Simulation summary

r2SCAN meta-GGA gives LaHf3N4 in P6_3/mmc a unit cell volume (Z = 2) of 206.4 Å³ and a volume per atom of 12.90 Å³.